W2MoO7F2 [C2]
functional: r2SCAN
volume of the conventional unit cell (Z = 2): 338.2 Å³

SnZrWSe6 [P3m1]
functional: rev-vdW-DF2
volume of the conventional unit cell: 214.2 Å³
number of formula units Z: 1
volume per atom: 23.80 Å³

NiGe [P63/mmc]
functional: r2SCAN
volume of the conventional unit cell (4 atoms): 55.04 Å³

Ba3B6O11F2 [P21]
functional: r2SCAN
volume of the conventional unit cell (44 atoms): 532.4 Å³